Compound  Symmetry  Method  Remark  Unit cell volume [Å³]  Number of atoms in the cell  Volume per atom [Å³]
Pd4GeSi  C2/m, monoclinic  MACE-MPA-0 (machine-learned potential)  doubtful  195.4  12  16.28